Simulation summary

Mn3FeCo4 (Pmm2) / rev-vdW-DF2 (remark: doubtful: it includes the strain energy of another functional's geometry) / formation enthalpy: -0.01 eV per atom
Ca5CAs2 (P21/c) / r2SCAN+rVV10 / formation enthalpy: -0.90 eV per atom
Hf4C3 (R-3m), NSP calculation / r²SCAN / formation enthalpy: -0.96 eV per atom
manganese germanium diarsenide (I-42d) / PBE / formation enthalpy: 0.02 eV per atom
RbHIF7 (P-1) / r²SCAN / formation enthalpy: -2.01 eV per atom
Cs2Zn3S4 (Ibam) / r2SCAN+rVV10 / formation enthalpy: -1.19 eV per atom
CaMn4O8 (C2/m) / r2SCAN+U / formation enthalpy: -2.17 eV per atom
Co4Ni2AlIn5 (I4/mmm) / PET-OMat-S (machine-learned potential) / formation enthalpy: -0.02 eV per atom